First-principles data

- KNdSiS4 [P2_1, no. 4]: r²SCAN+rVV10 shear modulus of elasticity 16.3 GPa, E-modulus 40.8 GPa, negative ratio of transverse to axial strain 0.25, mass density 3.23 g cm⁻³, bulk modulus 26.7 GPa, universal anisotropy index (5G_V/GR + KV/KR − 6) 0.74; vs experimental value: KNdSiS4 (monoclinic): density 3.211 g/cm³ (single crystal, X-ray density)
- CrRh2O6 [P42/mnm]: r2SCAN meta-GGA Curie temperature 250 K, MFA critical temperature Tc 333 K, Curie–Weiss temperature 333 K, energy width of the spin-wave spectrum 134 meV
- Ra2NiN2 [I4/mmm, no. 139]: r2SCAN meta-GGA energy above the convex hull 0.0 meV atom⁻¹, cohesive energy 3.90 eV per atom, mass density 7.70 g cm⁻³, ΔHf (incl. SOC) -0.469 eV per atom
- Pt2Mo-type MoNi2(110) slab [Immm, no. 71], top layer MoNi2, then MoNi2: r2SCAN meta-GGA specific surface energy 2.47 J/m2
- V2Te2O9 [Fdd2, no. 43]: r2SCAN meta-GGA effective mass of electrons along the crystallographic c axis 5.1 m_e, electron effective mass along a 6.5 m_e
- CaIn [Cmmm, no. 65]: r2SCAN meta-GGA ρ × λ (worst axis) 39.3 ×10⁻¹⁶ Ω m²
- Ca2Cu3Zn2 [C2/m, no. 12]: r2SCAN meta-GGA Ca 3d projected DOS at the Fermi level (states/eV per Ca atom) 0.49, Cu 3d projected DOS at the Fermi level (states/eV per Cu atom) 0.078, Zn 3d projected DOS at the Fermi level (states/eV per Zn atom) 0.008
- Rb2LaNb2O7 [Cmcm, no. 63]: r2SCAN meta-GGA daylight transmittance of a 10 nm film 95 %, width of the energy range where the principal components of Re ε differ in sign 0.96 eV, mean imaginary part of the interband dielectric function from 800 to 2500 nm 0.70